First-principles data

Within r2SCAN, from the Fermi surface, hexagonal Ti6BP2 in #189 is found to have an average plasma frequency of 2.26 eV.
Within r2SCAN+rVV10, from the Fermi surface, hexagonal Nb3CP2 in #194 is found to have an average plasma frequency of 3.77 eV.
Within r2SCAN+rVV10, from the Fermi surface, tetragonal Y2Mg2Ru in #139 is found to have an average plasma frequency of 4.51 eV.
hexagonal Ca2Zn2Br in #194 was studied in r2SCAN+rVV10, from the Fermi surface, where its average plasma frequency equals 3.75 eV.
tetragonal LaCuBi2 in #129 was studied in r2SCAN+rVV10, from the Fermi surface, where its average plasma frequency equals 5.00 eV.
Within r2SCAN, from the Fermi surface, orthorhombic Y3TcRuSi3 in #36 is found to have an average plasma frequency of 2.36 eV.
Within r2SCAN, from the Fermi surface, Pd3TlPbS2 in R-3m is found to have an average plasma frequency of 3.14 eV.
orthorhombic NbMo2NiB3 in #63 was studied in r2SCAN+rVV10, from the Fermi surface, where its average plasma frequency equals 2.30 eV.
Within r2SCAN, from the Fermi surface, hexagonal CoTiNb2S6 in #182 is found to have an average plasma frequency of 1.92 eV.
tetragonal BaLaNi3As3O in #129 was studied in r2SCAN, from the Fermi surface, where its average plasma frequency equals 4.01 eV.
Within r2SCAN+rVV10, from the Fermi surface, orthorhombic AuTiTe5 in #63 is found to have an average plasma frequency of 3.08 eV.
Within PBE, from the Fermi surface, tetragonal Ti2Au2Cd5 in #139 is found to have an average plasma frequency of 5.05 eV.
Within r2SCAN, from the Fermi surface, CaW2O6 in R32 is found to have an average plasma frequency of 5.41 eV.
hexagonal BaMgGa in #189 was studied in r2SCAN, from the Fermi surface, where its average plasma frequency equals 1.45 eV.
Within r2SCAN+rVV10, from the Fermi surface, monoclinic LuY2IrI3 in #11 is found to have an average plasma frequency of 1.62 eV.
tetragonal NbGeAs in #129 was studied in r2SCAN+rVV10, from the Fermi surface, where its average plasma frequency equals 2.57 eV.